Calculated properties

TaURb2O6 [Fm-3m, cubic] | r²SCAN+U shifted to the HSE06 gap | photon energy at which the direct absorption coefficient reaches 10 μm⁻¹: 4.79 eV | direct-transition absorption coefficient α(589 nm): 0.00 per μm | η_max of an ideal 0.5 μm thick solar cell (direct transitions only): 0.0 %
hexagonal CuS (0001)/orthorhombic Cu3Ge (001) interface | r²SCAN+rVV10 | minimum atom–atom distance between film and substrate: 2.38 Å
Ca2Pd5Al2Sn [P4/mbm] | r2SCAN | nearest-neighbour bond length d(Pd–Al): 2.47 Å | nearest-neighbour bond length d(Pd–Sn): 2.85 Å | nearest-neighbour bond length d(Ca–Al): 2.91 Å
Pm-3m LaZn(110) on Fm-3m NiSi2(110), fit 2 | r²SCAN+rVV10 | W_sep: 2.44 J m-2 | minimum atom–atom distance between film and substrate: 2.49 Å | contact potential difference Φ(LaZn) − Φ(NiSi2): -1.56 eV
Au5Pd7 [C2/m, monoclinic] | r2SCAN | shear modulus: 34 GPa | tensile modulus: 96 GPa
Pt4Ni2Fe3 [C2/m, monoclinic] | r2SCAN | bulk modulus K: 217 GPa
CeLi2N2 [P-3m1, trigonal], 300 K | r2SCAN | intragranular κ_lat along the a axis (grain size 100 nm): 6.1 W/(m·K) | intragrain lattice thermal conductivity along b for a grain size of 100 nm: 6.1 W/(m·K) | κL along c in a single 100 nm grain: 3.5 W/(m·K)
In5N3P2 [R-3m] | PET-OMat-S (machine-learned potential) | elastic stiffness coefficient c44: 57.05 GPa | Voigt-Reuss-Hill Poisson ratio ν_VRH: 0.325 | longitudinal wave velocity of the polycrystalline aggregate: 4.858 km/s | shear sound speed (polycrystalline): 2.473 km/s | Debye temperature (elastic): 326.6 K
BaMnSbF [P4/nmm], (100) surface, ending in BaMnSbF over BaMnSbF | r²SCAN+rVV10 | shift of the outer Ba atoms toward the vacuum, relative to the slab midplane: -0.14 Å | shift of the outer Mn atoms toward the vacuum, relative to the slab midplane: -0.36 Å | shift of the outer Sb atoms toward the vacuum, relative to the slab midplane: 0.10 Å | shift of the outer F atoms toward the vacuum, relative to the slab midplane: -0.07 Å
Ca5Cr3O12Cl [P63], at 300 K | r²SCAN+U | intragranular κ_lat along the a axis (grain size 100 nm): 1.1 W/(m·K) | intragrain lattice thermal conductivity along b for a grain size of 100 nm: 1.1 W/(m·K) | κL along c in a single 100 nm grain: 1.8 W/(m·K)
NbHf3O8 [Cmmm, orthorhombic], +1.5% uniaxial strain parallel to [010] | r2SCAN | largest Nb–ligand distance in the first coordination shell: 2.180 Å | ⟨ε⊥⟩: -0.303 %
AgPt2Ru3 [Cm, monoclinic] | r2SCAN | N(E) within ~0.2 eV of EF: 1.071 states/eV per atom